HSE06 predicts that a Cu interstitial in C3 O9 Y2 (No. 199) (remark: further charges may be stable) has a transition level above valence band (+2/+1) of 2.04 eV, a transition level below conduction band (+2/+1) of 5.69 eV, a transition level above valence band (+1/-1) of 5.30 eV and a transition level below conduction band (+1/-1) of 2.43 eV.
HISS gives Mn3 Nb2 Pt1 (No. 194) (remark: doubtful: it relaxed to a cell whose proportions differ from the given one's by over 8%) a calculated band gap of 0.00 eV.
r²SCAN predicts that Co1 Ga2 Ir1 (No. 123) has a nearest neighbours (Co–Ga) of 2.49 Å and a nearest neighbours (Ir–Ga) of 2.62 Å.
r²SCAN predicts that CuAg9Au2 (P-1) has a mean Bader basin volume (Cu) of 13.3 Å³, a mean Bader basin volume (Ag) of 16.7 Å³ and a mean Bader basin volume (Au) of 19.3 Å³.
r²SCAN predicts that SmCoSi2 (Cmcm) has an energy of formation of -0.74 eV per atom.
r2SCAN+rVV10 predicts that Co1 Rh1 Te6 Zr1 (No. 12) has a net moment of 0.00 μB per atom.
r2SCAN+rVV10 shifted to the HSE06 gap predicts that LaCmO2Br2 (No. 99) has an onset of direct absorption at 1 per μm of 5.45 eV, a calculated onset above band gap of 0.12 eV, an onset of direct absorption at 10 per μm of 5.50 eV, a direct absorption at 589 nm of 0.00 per μm and an efficiency of an ideal solar cell 0.5 μm thick by direct absorption of 0.0 %.
r2SCAN shifted to the HSE06 gap gives Bi3 Nb1 O7 (No. 20) an onset of direct absorption at 1 per μm of 3.23 eV, a calculated onset above band gap of 0.18 eV, an onset of direct absorption at 10 per μm of 3.79 eV, a direct absorption at 589 nm of 0.00 per μm and an efficiency of an ideal solar cell 0.5 μm thick by direct absorption of 2.6 %.
r²SCAN gives Ga1 Mg7 (No. 139) a bulk modulus of 42 GPa.
r²SCAN gives In1 Rh3 V2 (No. 123) an elastic constant (C11) of 378 GPa, an elastic constant (C12) of 75.9 GPa, an elastic constant (C13) of 158 GPa, an elastic constant (C33) of 299 GPa, an elastic constant (C44) of 98.9 GPa and an elastic constant (C66) of 62.4 GPa.
r2SCAN with HSE06 band edges predicts that a vacancy on the O sublattice in Rh2O3(II)-type Ga2O3 (site 4c at 0 0.95 0.25, in the growth that favours it most) has a formation energy with Fermi level in mid gap of -0.88 eV.
HSE06 predicts that Se4 Sn5 Te1(130) surface (No. 79) (Se4 Sn5 Te1-terminated, with Se4 Sn5 Te1 beneath, from the bulk band edges) has a surface ionization energy of 4.19 eV.
PBEsol gives Nb1 Ni6 Ti5 (No. 71) a density of states within about 0.4 eV of the Fermi level of 0.977 states/eV per atom, a shear modulus (Hill average) of 45.40 GPa, a Young's modulus (Hill average) of 125.6 GPa, a Poisson's ratio (Hill average) of 0.383, a longitudinal speed of sound in a polycrystal of 5.773 km/s and a transverse speed of sound in a polycrystal of 2.510 km/s.
r2SCAN+rVV10 gives Tl3Cr2PuSe6 (C2/m) a states at the Fermi level per eV per atom of its element (Tl 6s) of 0.008, a states at the Fermi level per eV per atom of its element (Tl 6p) of 0.057, a states at the Fermi level per eV per atom of its element (Cr 3d) of 0.14, a states at the Fermi level per eV per atom of its element (Pu 6d) of 0.011, a states at the Fermi level per eV per atom of its element (Pu 5f) of 0.16 and a states at the Fermi level per eV per atom of its element (Se 4p) of 0.037.
r²SCAN gives YAlN2 (P3m1) (-1.5% biaxial strain in the (10-10) plane) a calculated smallest direct gap of 2.896 eV.
r²SCAN predicts that Ca1 F1 Se2 Y1 (No. 129) has a field gradient Vzz (F) of -0.32 ×10²¹ V/m² and a field gradient's asymmetry (F) of 0.00.
r²SCAN predicts that Cu1 Dy1 S2 (No. 62) (remark: without LO-TO splitting) has a top optical phonon of 368 cm⁻¹.
r2SCAN+rVV10 predicts that Al2 Ba1 S4 (No. 125) (at 300 K) has a median free path (heat carriers) of 18 nm, a median speed (heat carriers) of 2.8 km/s and a median lifetime (heat carriers) of 5.9 ps.
r²SCAN predicts that Ag3 Au1 Ca1 (No. 107) has an electrons per atom (filled shells, Ag 4d) of 9.9, a band centre from the Fermi level (filled shells, Ag 4d) of -4.79 eV, an electrons per atom (filled shells, Au 5d) of 9.8 and a band centre from the Fermi level (filled shells, Au 5d) of -4.72 eV.
r2SCAN+rVV10 gives Cl8 Fr1 Pd2 (No. 10) an interband ε2 (3 eV) of 1.5 and an interband ε2 (5 eV) of 2.3.
r²SCAN predicts that La4 N2 S3 (No. 15) (at 600 K) has a lattice thermal conductivity of 1.0 W/(m K), an isotopically pure lattice thermal conductivity of 1.0 W/(m K), a lattice thermal conductivity in 100 nm grains of 0.88 W/(m K), a lattice thermal diffusivity of 0.61 mm²/s, an isochoric heat capacity of 1.69 MJ/(m³ K) and a heat capacity weighted anharmonic linewidth percent of frequency of 6.4.
r²SCAN gives Fe1 V1 Zr1 (No. 74) a permittivity at 633 nm (ε1) of -2.6 and a permittivity at 633 nm (ε2) of 32.
When unstrained NiMnSb (C1b, F-43m) is measured, the saturation moment per atom is 1.28 μB. PBEsol predicts that half-Heusler NiMnSb (+2.25% biaxial strain in the (001) plane, other dimensions held) has a net moment of 1.33 μB per atom.
PBEsol predicts that Al1 Pd6 Y1 (No. 123) (remark: without LO-TO splitting) has a top optical phonon of 243 cm⁻¹.
r2SCAN with spin–orbit coupling gives Au4 Hf1 Mn1 (No. 12) a magnetic anisotropy constant of 0.17 MJ/m³, a magnetic anisotropy energy of 0.11 meV per magnetic atom, a magnetic anisotropy field of 0.89 T, a magnetic hardness parameter of 0.95, a bound on the energy product of 47 kJ/m³ and a spin magnetisation of 0.49 T.
r²SCAN gives Ca1 Ge1 Ni2 (No. 59) a colour CIELAB (L*) of 77, a colour CIELAB (a*) of 4, a colour CIELAB (b*) of 3 and a colour CIELAB (C*) of 5.
r²SCAN predicts that Ca1 Cu1 Gd1 S3 (No. 63) has an energy above hull of 8 meV/atom, a cohesive energy of 5.02 eV/atom and a density of 4.71 g/cm³.
r2SCAN+rVV10 gives Ge1 Sb1 Y2 (No. 63) a mean Bader charge (Y) of 1.63 e, a mean Bader charge (Ge) of -1.50 e and a mean Bader charge (Sb) of -1.77 e.
r2SCAN+rVV10 gives I41/amd Sn(100) on Pm-3m NbO(110) a work of separation of 1.51 J/m², a shortest distance across of 2.68 Å and a contact potential of 1.57 eV.
r2SCAN with spin–orbit coupling predicts that free holes in Ni1 Si64 (No. 215) (remark: The undoped crystal's own electrons and holes change the coefficient by 10 μV/K or more up to 10¹⁸ per cm³ at 600 K and up to 10¹⁹ at 900 K, and the second set's often at heavier doping and lower temperature too. Those values, of which some even have their sign reversed, hang on the gap, and on giving electrons and holes the same relaxation time. HSE06 gives these bands a gap of 0.98 eV) has a Seebeck coefficient at 900 K (doping 1e+18 per cm³) of -23 μV/K, a Seebeck coefficient at 900 K (doping 1e+19 per cm³) of 266 μV/K, a Seebeck coefficient at 900 K (doping 1e+20 per cm³) of 276 μV/K and a Seebeck coefficient at 900 K (doping 1e+21 per cm³) of 90 μV/K.
r2SCAN with spin–orbit coupling gives Ga2 S3 (No. 166) (remark: The undoped crystal's own electrons and holes change the coefficient by 10 μV/K or more up to 10¹⁹ per cm³ at 600 K and up to 10²⁰ at 900 K, and the second set's often at heavier doping and lower temperature too. Those values, of which some even have their sign reversed, hang on the gap, and on giving electrons and holes the same relaxation time. r2SCAN usually makes a gap too narrow) a undoped Seebeck coefficient (300 K) of -446 μV/K, a undoped Seebeck coefficient (600 K) of -241 μV/K and a undoped Seebeck coefficient (900 K) of -171 μV/K.
r²SCAN gives Cr1 Mn1 Zr1(10-2) surface (No. 6) a surface energy of 2.02 J/m².